Calculated properties

Ba8SrCa2 (C2/m) by DFT-r2SCAN => energy above hull 4 meV/atom, cohesive energy 2.03 eV/atom, states at Fermi level 0.69 per eV per atom, unenhanced Sommerfeld coefficient 18.0 mJ/(mol K²), density 3.09 g/cm³
Na2UHfSe4 (P2/m) by DFT-r2SCAN => energy above hull 51 meV/atom, cohesive energy 4.51 eV/atom, states at Fermi level 0.35 per eV per atom, unenhanced Sommerfeld coefficient 6.48 mJ/(mol K²), density 6.64 g/cm³, formation energy with spin-orbit coupling -1.486 eV/atom
Zr3Ti3GeSi2 (P-62m) by DFT-r2SCAN => energy above hull 26 meV/atom, cohesive energy 5.75 eV/atom, states at Fermi level 0.57 per eV per atom, unenhanced Sommerfeld coefficient 12.15 mJ/(mol K²), density 5.67 g/cm³
K2CrAs2 (Ibam) by r2SCAN+rVV10 => energy above hull 43 meV/atom, cohesive energy 2.81 eV/atom, states at Fermi level 0.73 per eV per atom, unenhanced Sommerfeld coefficient 8.55 mJ/(mol K²), density 3.16 g/cm³
ordered Sr0.25Ca0.75Ga (P4/mmm) by DFT-r2SCAN => energy above hull 73 meV/atom, cohesive energy 2.88 eV/atom, states at Fermi level 0.35 per eV per atom, unenhanced Sommerfeld coefficient 1.66 mJ/(mol K²), density 3.96 g/cm³
CaCuZn2 (R3m) by DFT-r2SCAN => energy above hull 40 meV/atom, cohesive energy 2.45 eV/atom, states at Fermi level 0.43 per eV per atom, unenhanced Sommerfeld coefficient 4.00 mJ/(mol K²), density 4.95 g/cm³
Ti5MnAl2 (I4/mmm) by DFT-r2SCAN => energy above hull 106 meV/atom, cohesive energy 4.46 eV/atom, states at Fermi level 0.48 per eV per atom, unenhanced Sommerfeld coefficient 9.04 mJ/(mol K²), density 4.58 g/cm³
La3Pd4Ag2 (C2/m) by DFT-r2SCAN => energy above hull 71 meV/atom, cohesive energy 4.41 eV/atom, states at Fermi level 0.51 per eV per atom, unenhanced Sommerfeld coefficient 10.80 mJ/(mol K²), density 8.58 g/cm³
FeNiSi (P63/mmc) by DFT-r2SCAN => energy above hull 41 meV/atom, cohesive energy 5.01 eV/atom, states at Fermi level 0.49 per eV per atom, unenhanced Sommerfeld coefficient 3.48 mJ/(mol K²), density 7.07 g/cm³
Zn3Ga3Al (P63/m) by DFT-r2SCAN => energy above hull 126 meV/atom, cohesive energy 2.23 eV/atom, states at Fermi level 0.35 per eV per atom, unenhanced Sommerfeld coefficient 5.74 mJ/(mol K²), density 6.35 g/cm³
CaBe2Ge2-type HoIr2Si2 by DFT-r2SCAN (remark: 4f levels left out) => energy above hull 29 meV/atom, states at Fermi level 0.43 per eV per atom, unenhanced Sommerfeld coefficient 5.00 mJ/(mol K²), density 12.24 g/cm³, formation energy with spin-orbit coupling -1.145 eV/atom
SmPtGa (Pnma) by DFT-r2SCAN (remark: 4f levels left out) => energy above hull 0.0 meV/atom, states at Fermi level 0.53 per eV per atom, unenhanced Sommerfeld coefficient 3.75 mJ/(mol K²), density 11.4 g/cm³, formation energy with spin-orbit coupling -1.158 eV/atom